Calculated properties

CaHAsO4·H2O (space group Pbcn), Cl on O's site, site 8d at 0.11 0.01 0.66, in the growth that favours it most by r2SCAN+rVV10 with HSE06 band edges -> charge-state +1 formation energy (E_F at the VB maximum) -1.95 eV, charge-state 0 formation energy (E_F at the VB maximum) 2.65 eV, charge-state -1 formation energy (E_F at the VB maximum) 5.82 eV
RhYLa₂O₆ (space group P2₁/c, No. 14), La-on-Y antisite (La_Y), in the growth that favours it most by r2SCAN with HSE06 band edges -> charge-state 0 formation energy (E_F at the VB maximum) 0.97 eV
MgSeO₄ (space group Cmcm, No. 63), Cr replacing Mg (Cr_Mg), in equilibrium with the phases into which the crystal would decompose by r2SCAN with HSE06 band edges (remark: further charges may be stable) -> charge-state -4 formation energy (E_F at the VB maximum) 20.65 eV
BaCa2MgSi2O8 (space group P-3), O vacancy, site 6g at 0.12 0.35 0.68, in the growth that favours it most by r2SCAN with HSE06 band edges (remark: further charges may be stable) -> charge-state +2 formation energy (E_F at the VB maximum) -5.50 eV, charge-state +1 formation energy (E_F at the VB maximum) -1.83 eV, charge-state 0 formation energy (E_F at the VB maximum) 1.42 eV, charge-state -1 formation energy (E_F at the VB maximum) 8.04 eV, charge-state -2 formation energy (E_F at the VB maximum) 14.69 eV